Formula  Space group  System  Functional  Result
monoclinic As2Se3  P21/c  carriers: electrons  HSE06 with spin-orbit coupling where it matters, at 300 K  density-of-states mass of the electrons in HSE06 2.87 mₑ
Na4CdP2  Cc  carriers: electrons  HSE06 with spin-orbit coupling where it matters, at 300 K  density-of-states mass of the electrons in HSE06 0.12 mₑ
LiBeSb  F-43m  -  HSE06  density-of-states mass of the electrons in HSE06 1.75 mₑ; complexity factor of the electrons in HSE06 8.1; electron mass in HSE06, in the lightest direction 0.43 mₑ; electron mass in HSE06, in the heaviest direction 0.43 mₑ; least vertical distance from the electrons' band to the next, near its edge, in HSE06 0.23 eV; assured complexity factor of the electrons in HSE06 8.1